First-principles data

trigonal Al₂LuScO₆ (P3̄m1) was studied in PET-OMat-S+D3(BJ) (machine-learned potential), where its cell volume (10 atoms) equals 108.2 Å³ and its volume per atom equals 10.82 Å³.
Within r²SCAN, Na2ZnGaH2 (R3m) is found to have a cell volume (hexagonal axes) of 302.8 Å³ and a number of atoms in the cell of 18.
Within LDA, tetragonal Pt₂BaB₂ (I4/mmm) is found to have a cell volume of 168.0 Å³ and a number of formula units Z of 2.
Within TPSS, orthorhombic BaGe₃S₄ (Cmmm) is found to have a cell volume of 373.9 Å³ and a number of atoms in the cell of 16.
triclinic Ti₂Ag₃F₁₄ (P1) was studied in r2SCAN+U, where its cell volume equals 365.2 Å³ and its number of atoms in the cell equals 19.
Within PBEsol, trigonal In₂NBi (P3m1) (remark: doubtful: it relaxed to a cell whose proportions differ from the given one's by over 8%) is found to have a cell volume of 182.5 Å³ and a number of formula units Z of 2.
Within PBEsol, tetragonal SnMnAg₂S₄ (I4̄) is found to have a cell volume of 360.3 Å³ and a number of atoms in the cell of 16.
tetragonal LiH₄WNS₄ (I4̄) was studied in rVV10, where its cell volume equals 372.8 Å³ and its number of atoms in the cell equals 22.
zinc-blende MnN was studied in r²SCAN, where its cell volume equals 75.75 Å³, its number of formula units Z equals 4 and its volume per atom equals 9.469 Å³.
triclinic Sn₄Ge₄SeSTe₆ (P1̄) was studied in r²SCAN, where its cell volume equals 450.6 Å³ and its number of formula units Z equals 1.
Within r²SCAN, orthorhombic Ga₂IrCe (Cmcm) is found to have a cell volume (Z = 4) of 300.2 Å³.
CaZrHf2O7 (C2) was studied in r²SCAN, where its cell volume (Z = 2) equals 338.5 Å³.